Computed values

r2SCAN with HSE06 band edges run on NbRbO₃ in P4mm, terbium substitutional on rubidium, in the growth that favours it most (remark: further charges may be stable) finished: E_form at the VBM (q = +2) = -5.30 eV, E_form at the VBM (q = +1) = -2.29 eV, E_form at the VBM (q = 0) = 0.76 eV
r2SCAN run on RuScSi in P-62m finished: superconducting critical temperature Tc at μ* = 0.10 = 0.46 K, superconducting critical temperature Tc at μ* = 0.16 = 0.00 K
MACE-MPA-0+D3(BJ) (machine-learned potential) run on Se₄O₉ in R-3, -3% biaxial strain in the (0001) plane finished: wavenumber of the lowest-lying optical phonon at the Brillouin zone centre (negative if imaginary) = 68.76 cm-1
r2SCAN+rVV10 run on InCdBiBr₆ in P-31c finished: number of electrons in occupied 6s states per Bi atom = 2.0, occupied Bi 6s band center relative to the valence band maximum = -10.33 eV, number of electrons in occupied 6p states per Bi atom = 2.0, number of electrons in occupied 4d states per Cd atom = 10, occupied Cd 4d band center relative to the valence band maximum = -8.24 eV, number of electrons in occupied 5s states per In atom = 1.9
r2SCAN run on Ni₂LaSrSb₂ in P-3m1 finished: interband imaginary permittivity ε″ at 0.5 eV = 39, interband imaginary permittivity ε″ at 0.75 eV = 24, interband imaginary permittivity ε″ at 1 eV = 17, interband imaginary permittivity ε″ at 1.25 eV = 10, interband imaginary permittivity ε″ at 1.5 eV = 12, interband imaginary permittivity ε″ at 2 eV = 10
r2SCAN run on CuGeAsTe in R3m, neutral As interstitial, 28-atom cell, from the pure elements finished: E_form = 2.0 eV
r2SCAN run on Mg₄BaGe₂ in P4₂/mnm finished: number of electrons in occupied 5p states per Ba atom = 6.0, mean energy of the filled barium 5p states measured from the Fermi level = -13.68 eV, number of electrons in occupied 4s states per Ge atom = 1.8, mean energy of the filled germanium 4s states measured from the Fermi level = -8.31 eV, number of electrons in occupied 4p states per Ge atom = 4.3, mean energy of the filled germanium 4p states measured from the Fermi level = -2.17 eV
DD-RSH-CAM run on diamond (C), chromium interstitial defect finished: charge-state transition level (1+/2+) referenced to the VBM = 0.46 eV, charge-state transition level (1+/2+) under the CBM = 5.11 eV, charge-state transition level (0/1+) referenced to the VBM = 1.63 eV, charge-state transition level (0/1+) under the CBM = 3.95 eV, charge-state transition level (1-/0) referenced to the VBM = 3.89 eV, charge-state transition level (1-/0) under the CBM = 1.69 eV
r2SCAN with HSE06 band edges run on Be₃ZnTe₄ in P-43m, beryllium self-interstitial, in the growth that favours it most (remark: further charges may be stable) finished: formation energy (EF = Eg/2) = 3.40 eV
r2SCAN+SOC run on Fe2NiPd6 in Fmmm finished: spin magnetization = 0.89 T
r2SCAN run on YCe₂Na₃S₆ in C2/m finished: number of electrons in occupied 5d states per Ce atom = 1.7, number of electrons in occupied 4f states per Ce atom = 1.2, occupied Ce 4f band center relative to the valence band maximum = -0.36 eV, number of electrons in occupied 4d states per Y atom = 1.7, number of electrons in occupied 3p states per S atom = 4.9, occupied S 3p band center relative to the valence band maximum = -3.24 eV
PBEsol run on Ga₃InAsSb₃ in R3m, -1.5% biaxial strain in the (0001) plane finished: wavenumber of the lowest-lying optical phonon at the Brillouin zone centre (negative if imaginary) = 29.80 cm-1
r2SCAN run on PtSiSb in Pbca finished: n-type DOS effective mass = 1.1 m_e, effective density of states in the conduction band at 300 K = 2.8e+19 cm⁻³, energy separation to the next conduction band = 0.00 eV, mh = 0.25 m_e, density-of-states mass md* for holes = 0.79 m_e, effective valence band density of states (300 K) = 1.7e+19 cm⁻³
r2SCAN run on Pt₄HoB in P6/mmm finished: E_form = -0.8 eV atom⁻¹
r2SCAN+rVV10 run on Fe₃GeTe₂ in P6₃/mmc finished: interband imaginary permittivity ε″ at 3 eV = 9.0, interband imaginary permittivity ε″ at 5 eV = 7.4
AM05 run on SrNiSn2Ge in I4mm finished: DOS near EF (about ±0.4 eV) = 0.324 states/eV per atom